DFT results

HSE06+SOC predicts that holes in La2N2S (C2/c) has a highest power factor normalised by the relaxation time at 300 K of 23 ×10¹⁰ W/(m K² s), a highest power factor normalised by the relaxation time at 600 K of 47 ×10¹⁰ W/(m K² s) and a highest power factor normalised by the relaxation time at 900 K of 74 ×10¹⁰ W/(m K² s).
r2SCAN shifted to the HSE06 gap predicts that Na2SrGeS4 (R3c) has a RI at 589 nm (polarization ⊥ c) of 2.13 and a refractive index along the c axis at 589 nm of 2.17.
optPBE-vdW predicts that ordered Ba0.5Sr1.5Cd2Bi2S (Amm2) (at 1.5 GPa) has a theoretical bandgap of 0.0 eV.
DFT-PBEsol gives ordered HgS0.25Te0.75 (P-43m) (+1.5% biaxial strain in the (001) plane, other dimensions held) a strain energy of 4.023 meV/atom and a mean in-plane stress σ∥ (positive = tensile) of 1.322 GPa.
DFT (r2SCAN) gives melt-quenched amorphous Hf0.79Ti0.12Zr0.09O2 (remark: a learned potential made the glass) a static relative permittivity of 23.508.
DFT (r2SCAN) gives V3Cr3As2 (R32) a plasma energy ħω_p of 4.04 eV, an rms Fermi velocity ⟨v_F²⟩^(1/2) of 3.66 ×10⁵ m/s, a product of resistivity and mean free path of 11.2 ×10⁻¹⁶ Ω m², a lowest free-carrier plasma energy of 4.02 eV, an ωp,max of 4.08 eV and a figure of merit ρλ along the optimal transport axis of 11.0 ×10⁻¹⁶ Ω m².
DFT (r2SCAN) predicts that Ca2Al3O5(OH)3 (Cmce) has an incompressibility of 94 GPa.
r2SCAN+U gives perovskite TmCoO3 (at 600 K) a cubic anharmonicity of the forces at classical thermal amplitudes as a percentage of the harmonic term of 19, a percentage contribution of four-phonon processes to the scattering of heat-carrying phonons of 11 and a wave-like tunneling share of κL in percent of 10.
r2SCAN+rVV10 gives Cs2Ni3S4 (P63/mmc) (at 300 K) a κL along a in a single 100 nm grain of 3.5 W/(m K), a phonon thermal conductivity in the b direction inside one 100 nm grain of 3.5 W/(m K) and an intragrain lattice thermal conductivity along c for a grain size of 100 nm of 0.58 W/(m K).
r2SCAN+rVV10 gives IrTe6I3 (R-3c) (at 300 K) a cubic anharmonicity of the forces at classical thermal amplitudes as a percentage of the harmonic term of 17, a percentage contribution of four-phonon processes to the scattering of heat-carrying phonons of 16 and a wave-like tunneling share of κL in percent of 9.
DFT (r2SCAN) predicts that Co6ZnP4 (P-6m2) has a saturation magnetization of 0.18 T and a spin polarization P at the Fermi energy of 16 %.
DFT (r2SCAN) gives Sr3NiZn2Sb4 (P-1) a ρ_calc of 5.56 g cm⁻³, a ΔE vs. competing phases of 77 meV/atom, a cohesive energy of the solid of 3.07 eV per atom and a N(EF) of 0.20 per eV per atom.
r2SCAN+rVV10 shifted to the HSE06 gap predicts that C9H11ClN6O2 (P21) has a threshold energy for direct absorption of 1 per micrometer of 3.55 eV, a theoretical absorption edge offset above Eg of 0.03 eV, a threshold energy for direct absorption of 10 per micrometer of 3.55 eV, an α at 589 nm (direct transitions only) of 0.00 per μm and an ideal solar cell efficiency η (thickness L = 0.5 μm, direct absorption) of 1.1 %.
DFT (r2SCAN) predicts that Ca(OH)At (C2/m) has a formation energy of -1.9 eV per atom.
DFT (r2SCAN) gives Tl2Mo2O7 (P-1) a mean Bader basin volume V_Bader of Tl of 28.6 Å³, a mean Bader basin volume V_Bader of Mo of 10.0 Å³ and a mean Bader basin volume V_Bader of O of 15.7 Å³.
DFT (r2SCAN) gives Nd2Co15Ga2 (R-3m) a mean Bader basin volume V_Bader of Nd of 17.6 Å³, a mean Bader basin volume V_Bader of Co of 12.7 Å³ and a mean Bader basin volume V_Bader of Ga of 12.9 Å³.